DFT results

formula, symmetry, functional, result
MgH2Se2O8, P21/c, r2SCAN shifted to the HSE06 gap, static refractive index n(0) 1.64; ε_∞ 2.69; real part of the complex refractive index at 589 nm 1.66; birefringence Δn at long wavelengths 0.039; Δn at 589 nm 0.040; Abbe number 56
Fe2Co, P-1, r²SCAN, m(Co) 2.02 Bohr magnetons